Calculated properties

crystal	space group	functional	formation enthalpy [eV atom⁻¹]
Ga5Rh2Ba	Immm, #71	DFT (r2SCAN)	-0.60
NbTiGeC	P63mc, #186	DFT (PBEsol)	-0.78
CaSc2TiO6	R3	MS-PBEl	-3.29
Pd2AuZn4	I4/mmm	DFT (r2SCAN)	-0.37